Simulation summary

formula & space group & functional & result \\
\hline
CdIn$_{2}$S$_{2}$Se$_{2}$ & C2 & BLYP+D3(BJ) & unit cell volume 379.0 Å³; number of atoms in the cell 14 \\
Mn2NiO3 & P-3m1 & PBEsol & cell volume (6 atoms) 58.76 Å³ \\